DFT results

1. MoW2Te4Se2 [P3m1]: HSE06+SOC σ/τ at zero doping and T = 300 K 0.0012 ×10¹⁸ per Ω m s, σ/τ at zero doping and T = 600 K 0.10 ×10¹⁸ per Ω m s, σ/τ at zero doping and T = 900 K 0.52 ×10¹⁸ per Ω m s
2. YSeS [Immm]: r2SCAN+SOC (remark: The undoped crystal's own electrons and holes change the coefficient by 10 μV/K or more up to 10¹⁸ per cm³ at 600 K and up to 10²⁰ at 900 K, and the second set's often at heavier doping and lower temperature too. Those values, of which some even have their sign reversed, hang on the gap, and on giving electrons and holes the same relaxation time. r2SCAN usually makes a gap too narrow. HSE06 gives these bands a gap of 1.24 eV) a-axis electrical conductivity per relaxation time σ/τ of the undoped material at 600 K 0.014 ×10¹⁸ per Ω m s, a-axis electrical conductivity per relaxation time σ/τ of the undoped material at 900 K 0.21 ×10¹⁸ per Ω m s, intrinsic b-axis conductivity normalised by the relaxation time τ at 600 K 0.095 ×10¹⁸ per Ω m s, intrinsic b-axis conductivity normalised by the relaxation time τ at 900 K 1.5 ×10¹⁸ per Ω m s, c-axis electrical conductivity per relaxation time σ/τ of the undoped material at 600 K 0.00055 ×10¹⁸ per Ω m s, c-axis electrical conductivity per relaxation time σ/τ of the undoped material at 900 K 0.0087 ×10¹⁸ per Ω m s